Calculated properties

We ran HSE06 on Bi2AlKCs2 (space group No. 72) and found that its calculated direct gap Eg^dir is 1.04 eV, its calculated electronic band gap Eg with SOC included is 0.56 eV and its calculated Eg^dir (with SOC) is 0.62 eV.